First-principles data

Within DFT-r2SCAN, Ni3PtGa4 (R3, no. 146) is found to have an ε_2 at 0.5 eV excluding the intraband (Drude) term of 35, an ε_2 at 0.75 eV excluding the intraband (Drude) term of 49, an ε_2 at 1 eV excluding the intraband (Drude) term of 32, an ε_2 at 1.25 eV excluding the intraband (Drude) term of 30, an ε_2 at 1.5 eV excluding the intraband (Drude) term of 28 and an ε_2 at 2 eV excluding the intraband (Drude) term of 27.